1. C30H34O2 (P-1): r2SCAN+rVV10 cell volume V 556.4 Å³, number of formula units Z 1
2. AlInGa6Sb6As2 (Imm2): r2SCAN meta-GGA cell volume V 902.7 Å³, number of formula units Z 2, volume per atom 28.21 Å³